{"compound": "MnPS", "space_group": "Pmn2_1, orthorhombic", "method": "r²SCAN + SOC", "magnetic anisotropy energy [meV per magnetic atom]": 0.10}
{"compound": "Ti5FeCo6 intermetallic", "space_group": "Immm, orthorhombic", "method": "r²SCAN + SOC", "magnetic anisotropy energy [meV per magnetic atom]": 0.0001, "spin magnetisation [T]": 0.68}
{"compound": "MgMn4Pd5 intermetallic", "space_group": "Pmmm, orthorhombic", "method": "r²SCAN + SOC", "magnetic anisotropy energy [meV per magnetic atom]": 0.044}
{"compound": "Ni12Ga3Al", "space_group": "P4/mmm", "method": "r²SCAN + SOC", "magnetic anisotropy energy [meV per magnetic atom]": 0.0003, "spin magnetisation [T]": 0.25}